Simulation summary

With DFT (r2SCAN), we obtain for the samarium ruthenium germanide SmRuGe (space group Pnma, No. 62) an average interband dielectric loss factor ε″ over the 800–2500 nm band of 28.
Calculations on P1 S5 Zr4 (space group C2/m, No. 12) with DFT (r2SCAN) yield an average interband dielectric loss factor ε″ over the 800–2500 nm band of 8.4.
Calculations on SmIr4B4 (space group P42/n) with DFT (r2SCAN) yield an average interband dielectric loss factor ε″ over the 800–2500 nm band of 25.
Calculations on intermetallic Zr₃Pd₃ZnIn₂ (space group Amm2, No. 38) with DFT (r2SCAN) yield an average interband dielectric loss factor ε″ over the 800–2500 nm band of 30.
With DFT (r2SCAN), we obtain for Hf6RuTe2 (space group P-62m) an average interband dielectric loss factor ε″ over the 800–2500 nm band of 34.
Calculations on Pd4Sb (space group I4/m) with DFT (r2SCAN) yield an average interband dielectric loss factor ε″ over the 800–2500 nm band of 31.
Calculations on the nickel indium tin telluride NiIn₂SnTe (space group P4/mmm, No. 123) with r2SCAN+rVV10 yield an average interband dielectric loss factor ε″ over the 800–2500 nm band of 27.
With DFT (r2SCAN), we obtain for ScPtCu2 (space group Pmmn) an average interband dielectric loss factor ε″ over the 800–2500 nm band of 27.